DFT results

Within DFT-r2SCAN, Rb2Am3O6 [C2/m] is found to have a spin polarisation of current of 100 %.
Cs$_2$BaZn$_3$F$_{12}$ [#166] was studied in DFT-r2SCAN, where its spin polarisation of current equals -100 %.
Rb3Ce3CdS8 [R-3m] was studied in r2SCAN+rVV10, where its spin polarisation of current equals 100 %.
Ni$_3$Sb(PO$_4$)$_4$ [#6] was studied in r2SCAN+U, where its spin polarisation of current equals 100 %.